crystal  symmetry  functional  luminous transmittance T_lum for a 10 nm thin film [%]  hyperbolic window width [eV]  average interband contribution to Im(ε) in the 800–2500 nm range
CaSrN  P21/m, No. 11  r²SCAN+rVV10  64  0.93  0.18
PtAg2Br5  Cmcm, No. 63  r²SCAN+rVV10  78  1.57  0.48
Au3Ba4Br  Cmmm, No. 65  r2SCAN meta-GGA  84  0.00  26
ZnAuSr2  P21/m, No. 11  r2SCAN meta-GGA  52  0.00  33
Zn3Sr2Ge  Pmm2, No. 25  r2SCAN meta-GGA  43  0.00  23
BaSrAg3  Cmcm  r2SCAN meta-GGA  43  0.00  26
Ti5N3H2  R-3m, No. 166  r2SCAN meta-GGA  20  0.00  43